[r2SCAN] hexagonal iron gallium selenide Fe3GaSe6 (space group No. 173): crystal density = 4.77 g/cm^3, energy of cohesion = 3.54 eV/atom
[r2SCAN] L12 TiPd3 (space group Pm-3m): softest optical mode frequency at q = 0 (negative if unstable) = 138.8 cm^-1
[PBE] Heusler Pd2MnGe (space group Fm-3m): atomic volume = 15.1 Å³ per atom
[r2SCAN] orthorhombic chromium manganese nitride Cr2MnN (space group No. 20), non-spin-polarized: atomic volume = 9.8 Å³ per atom
[HSE06] rhombohedral TlSbS2 (space group No. 166): calculated minimum direct band gap = 0.35 eV [measured: TlSbS2 (P-1): smallest direct gap = 1.69 eV (300 K, reflectivity)]
[r2SCAN+rVV10] IrSbP (space group P21): atomic volume = 18.4 Å³ per atom
[r2SCAN] trigonal PbAlIO6 (space group No. 149): atomic volume = 13.5 Å³ per atom
[r2SCAN+U] monoclinic sodium iron fluoride NaFe2F7 (space group No. 15): max. atomic moment = 4.05 Bohr magnetons, saturation magnetisation μ_0M_s = 0.00 T, min(E_non-FM) − E_FM = -121 meV per magnetic atom
[PET-OMAD-S (machine-learned potential)] tetragonal MgF2, at 6 GPa: softest optical mode frequency at q = 0 (negative if unstable) = -61.19 cm^-1
[r2SCAN] trigonal rubidium silver phosphide Rb2Ag3P2 (space group No. 164): calculated band gap = 0.96 eV
[r2SCAN, under hydrostatic pressure] rhombohedral barium lead hafnium oxide Ba2PbHfO6 (space group No. 148): bulk modulus under hydrostatic pressure = 146 GPa
[PET-MAD-S 1.6 (machine-learned potential)] tetragonal AgPN2 (space group No. 122): G_Hill = 78.35 GPa, modulus of elasticity (Hill average) = 205.9 GPa, elastic modulus C11 = 301.0 GPa, elastic modulus C12 = 118.7 GPa, elastic modulus C13 = 143.8 GPa, elastic modulus C33 = 248.2 GPa
[AM05] wurtzite MgS (space group No. 186): softest optical mode frequency at q = 0 (negative if unstable) = 87.46 cm^-1
[r2SCAN+U] triclinic potassium tungsten fluoride K2WF7 (space group No. 1): formation enthalpy = -2.97 eV/atom
[HSE06] tetragonal Mn4OSe3 (space group No. 121): HSE06 mean altermagnetic band splitting = 0.042 eV
[r2SCAN] tetragonal ScAg2 intermetallic (space group No. 139): formation enthalpy = -0.29 eV/atom
[r2SCAN+rVV10] BC2N (space group Pm): exfoliation energy = 23.6 meV/Å²
[r2SCAN] tetragonal strontium vanadium thallium oxide SrV2TlO6 (space group No. 123): highest spin moment of any atom = 0.750 Bohr magnetons
[r2SCAN] orthorhombic rubidium platinum telluride Rb2PtTe2 (space group No. 71): magnetic moment = 0.00 μB per atom
[HSE06] orthorhombic cesium selenide Cs2Se2 (space group No. 71): calculated band gap = 2.26 eV
[r2SCAN with independent particles and HSE06's gap, at 589 nm] orthorhombic NbO2F (space group No. 74): birefringence at 589 nm (if below the direct band gap) = 0.782, refractive index at 589 nm (for photon energies below the direct gap) = 2.25
[r2SCAN] rhombohedral palladium indium tin sulfide Pd3InSnS2 (space group No. 166): minimum over directions of the r2SCAN phonon-limited resistivity ρ at 300 K = 44.40 uOhm cm, resistivity ratio of the least conductive to the most conductive direction at the r2SCAN level = 1.68, phonon contribution to the resistivity at 77 K (Ziman formula, r2SCAN meta-GGA) = 10.07 uOhm cm, temperature coefficient of resistivity (TCR) due to electron-phonon scattering at 300 K, calculated with r2SCAN = 0.35 % per K, Drude momentum relaxation time at T = 300 K calculated with r²SCAN = 6.8 fs, ħω_p (r²SCAN) = 3.74 eV
[r2SCAN] Li2GeO3 (space group Pna21): maximum electromechanical coupling coefficient k_t² = 5.3 %, highest longitudinal piezoelectric charge constant = 5.9 pC/N, highest longitudinal piezoelectric stress constant = 0.62 C/m², max. clamped-film piezoelectric constant e31,f = 0.55 C/m², piezoelectric voltage coefficient g_33 along the direction of its maximum = 105.4 mV m/N, max. harvester FoM e31,f²/ε = 5.2 GPa
[PBEsol] hexagonal barium silver phosphide BaAgP (space group No. 194): crystal density = 6.11 g/cm^3, N(E_F) = 0.02 per eV per atom
[LDA] cubic potassium calcium magnesium fluoride K2CaMgF6 (space group No. 225): conduction-band effective mass = 0.53 m_e
[r2SCAN] orthorhombic Ti2MoSn intermetallic (space group No. 63): N(E_F) = 0.35 per eV per atom
[r2SCAN] monoclinic potassium rhenium chloride K2ReCl6 (space group No. 14): largest altermagnetic band splitting = 0.02 eV, average altermagnetic spin splitting = 0.003 eV, energy of the lowest non-altermagnetic order relative to the lowest altermagnetic order = 0.5 meV per magnetic atom
[PBEsol] orthorhombic nickel phosphide Ni3P (space group No. 62): crystal density = 7.99 g/cm^3, N(E_F) = 0.59 per eV per atom [measured: Ni3P (I-4): density = 7.9 g/cm³ (pycnometry)]
[PBE] cubic perovskite LiBaH3: formation enthalpy = -0.53 eV/atom
[MEAM (force field)] Cu3Au-type PtCu3, +1.5% (111) biaxial strain (remark: without LO-TO splitting): highest Γ-point phonon frequency = 196 cm^-1
[a learned potential, at 300 K with vibrations, on a structure that the potential relaxed and DFT didn't] orthorhombic Dy3Pt4Ga4 intermetallic (space group No. 71): vibrationally corrected equilibrium volume at 300 K (machine learning interatomic potential) = 18.59 Å³ per atom
[r2SCAN+U+rVV10] K2CoCl6 (space group I4/mmm): formation enthalpy = -1.33 eV/atom